| formula | space group | method | result |
|---|---|---|---|
| InSc3CN | P-3m1 | r2SCAN | cell volume V (Z = 2) 191.8 Å³ |
| HCoO2 | Cmcm | r2SCAN | unit-cell volume (16 atoms) 120.3 Å³ |
| CuMo6Ti5 | Immm | r2SCAN+rVV10 | volume of the conventional unit cell (24 atoms) 364.6 Å³ |
| Ni8MoV | Pmmm | SevenNet-l3i5 (machine-learned potential) | unit cell volume (10 atoms) 113.5 Å³ |
| Zr2CuAl | Fm-3m | r2SCAN | conventional cell volume 294.1 Å³; number of formula units Z 4 |
| Si3CGe2 | P3m1 | PET-MAD-S 1.6 (machine-learned potential) | cell volume (Z = 1) 104.2 Å³ |
| Al2KSbO6 | C2/m | r2SCAN | cell volume (Z = 12) 1458 Å³; volume per atom 12.15 Å³ |
| InTe | P6_3/mmc | LDA | cell volume V 276.0 Å³; number of atoms in the cell 8; volume per atom 34.50 Å³ |
| ordered Zr0.5Ti0.5Te2 | P2/m | rVV10 | unit cell volume (6 atoms) 178.0 Å³ |
| Ga6Ir6Mg | P6/mmm | PBEsol | unit-cell volume (Z = 1) 202.6 Å³ |
| MgLiP | R-3m | r2SCAN+D3(BJ) | cell volume (hexagonal axes) 320.6 Å³; number of atoms in the cell 18; volume per atom 17.81 Å³ |
| Sr3Ti2ZrO9 | P-3m1 | rigid-ion Morse (force field) | unit cell volume 191.9 Å³; number of atoms in the cell 15 |
| Gd2ZrC2Cl | P-3m1 | r2SCAN | unit cell volume (6 atoms) 104.8 Å³ |
| Zn3Pd2 | R-3m | vdW-DF-C09 | unit cell volume (hexagonal axes, 15 atoms) 205.9 Å³ |
| IrErGe3 | I4mm | MACE-MPA-0 (machine-learned potential) | volume of the unit cell 192.5 Å³; number of formula units Z 2 |
| Zn5Ni | R32 | r2SCAN | unit-cell volume (hexagonal axes) 234.3 Å³; number of atoms in the cell 18 |